First-principles data

monoclinic Bi4HgSe7 (space group C2/m) / r2SCAN+rVV10 / elongation of the equilibrium shape: 1.004 / flatness of the equilibrium shape: 1.41 / share of the equilibrium shape on its main form of face: 28 % / mean surface energy of the equilibrium shape: 0.38 J/m² / formation energy of a 5 nm particle: -0.303 eV per atom / sphericity of the equilibrium shape: 0.90